First-principles data

Crystal & Space group & System & Theory & Remark & ΔE_f [eV] \\
\hline
BaScIrO6 & P312 & neutral Li interstitial, 27-atom cell, from the pure elements & DFT-r2SCAN & doubtful & -3.57 \\
Rh3Ni5 & I-4m2 & v_{Ni}^0 defect (next to 6 Ni and 6 Rh), 32-atom cell, Rh-rich & DFT-PBEsol & - & 1.76 \\
NaLaTi2O6 & Pmn21 & Li_{i}^0 defect, 40-atom cell, from the pure elements & DFT-HSE06 & doubtful: it includes the strain energy of another functional's geometry & 0.40 \\
NbNiSi & Imma & v_{Nb}^0 defect, 36-atom cell, from the pure elements & PET-OMat-S (machine-learned potential) & - & 2.79 \\
TaNbN & P-3m1 & H_{i}^0 defect, 24-atom cell, from the pure elements & DFT-r2SCAN & - & 0.19 \\
La2YPt2 & P4/mbm & La_{i}^0 defect, 30-atom cell, from the pure elements & vdW-DF-C09 & doubtful: it includes the strain energy of another functional's geometry & 2.61 \\
ScZr9In2 & P4/mmm & Sc_{In}^0 defect, 24-atom cell, from the pure elements & DFT-PBEsol & - & 1.42 \\
BaYCuTe3 & Cmcm & v_{Te}^0 defect, Te-rich & r2SCAN+rVV10 & - & 3.42 \\
NiRhCuZn & F-43m & v_{Zn}^0 defect, Zn-rich & DFT-r2SCAN & - & 1.40 \\
ScGa4Al3N8 & Cm & v_{Al}^0 defect (site 1 of 3), 32-atom cell, from the pure elements & DFT-r2SCAN & doubtful: the cell, or its vacuum, may be too small for this result & 8.82 \\
MnFeGaO4 & Imma & neutral O vacancy, O-rich & DFT-r2SCAN & - & 4.65 \\
LaRu2GeP & I4mm & v_{Ru}^0 defect, 25-atom cell, from the pure elements & DFT-PBEsol & - & 1.78 \\